Simulation summary

Pd6Zn2Bi in C2/m by r2SCAN → zz component of the Zn electric-field-gradient tensor in its principal axis system 4.34 ×10²¹ V/m², zinc electric field gradient (EFG) asymmetry parameter 0.52, abs(C_Q) for Zn 12.8 MHz, highest Zn NQR frequency 3.67 MHz, zz component of the Bi electric-field-gradient tensor in its principal axis system -25.4 ×10²¹ V/m², bismuth electric field gradient (EFG) asymmetry parameter 0.95
LaIrGa2 in P2_1/m by r2SCAN → zz component of the La electric-field-gradient tensor in its principal axis system 11.5 ×10²¹ V/m², lanthanum electric field gradient (EFG) asymmetry parameter 0.74, abs(C_Q) for La 57.1 MHz, highest La NQR frequency 11.5 MHz, zz component of the Ga electric-field-gradient tensor in its principal axis system 6.39 ×10²¹ V/m², gallium electric field gradient (EFG) asymmetry parameter 0.33
Ta3VRu2 in Cmmm by r2SCAN → zz component of the V electric-field-gradient tensor in its principal axis system 1.43 ×10²¹ V/m², vanadium electric field gradient (EFG) asymmetry parameter 0.00, abs(C_Q) for V 1.79 MHz, highest V NQR frequency 0.385 MHz
Sc3Co2Ga4 in C2/m by r2SCAN → zz component of the Co electric-field-gradient tensor in its principal axis system 3.77 ×10²¹ V/m², cobalt electric field gradient (EFG) asymmetry parameter 0.81, abs(C_Q) for Co 38.3 MHz, highest Co NQR frequency 7.63 MHz